Simulation summary

PET-MAD-S 1.6 (machine-learned potential) run on ordered HgS0.75Se0.25 [P3m1] finished: minimum optical phonon frequency ω_min at the Γ point (imaginary modes negative) = 18.24 cm^-1
PET-OMat-S (machine-learned potential) run on RbAg3Te2 [P-3m1] finished: minimum optical phonon frequency ω_min at the Γ point (imaginary modes negative) = 34.70 cm^-1
HSE06 hybrid DFT run on K3NaMoWO8 [P3m1], +0.5% uniaxial strain along [11-20] finished: minimum optical phonon frequency ω_min at the Γ point (imaginary modes negative) = -25.71 cm^-1
SOGGA11 run on W2SnP [P4mm] finished: minimum optical phonon frequency ω_min at the Γ point (imaginary modes negative) = 98.67 cm^-1
PET-MAD-S 1.6 (machine-learned potential) run on CdPtSn [F-43m] finished: minimum optical phonon frequency ω_min at the Γ point (imaginary modes negative) = 126.1 cm^-1
r2SCAN meta-GGA run on MgZnHfTiN4 [P2/m] finished: minimum optical phonon frequency ω_min at the Γ point (imaginary modes negative) = -205.3 cm^-1
r2SCAN meta-GGA run on SnSe2 (stannic selenide) [I-42d], ε_[110] = -4.5%, uniaxial finished: minimum optical phonon frequency ω_min at the Γ point (imaginary modes negative) = 41.55 cm^-1
DFT-LDA run on Nb2PtPd [P4/mmm] finished: minimum optical phonon frequency ω_min at the Γ point (imaginary modes negative) = 110.1 cm^-1
MACE-MPA-0 (machine-learned potential) run on TlNaCdO2 [C2/m] finished: minimum optical phonon frequency ω_min at the Γ point (imaginary modes negative) = 33.93 cm^-1
rVV10 run on Sn3SeS5 [R3], ε_[11-20] = -2.25%, uniaxial finished: minimum optical phonon frequency ω_min at the Γ point (imaginary modes negative) = 63.61 cm^-1
HSE06 hybrid DFT run on Ni2CuAl [I4/mmm], +1% biaxial strain in the (001) plane, other dimensions held finished: minimum optical phonon frequency ω_min at the Γ point (imaginary modes negative) = 187.6 cm^-1
DFT (PBEsol) run on Ti2Pt2Ni2InAl [P-4m2], +1% strain along [001], no Poisson relaxation finished: minimum optical phonon frequency ω_min at the Γ point (imaginary modes negative) = 64.61 cm^-1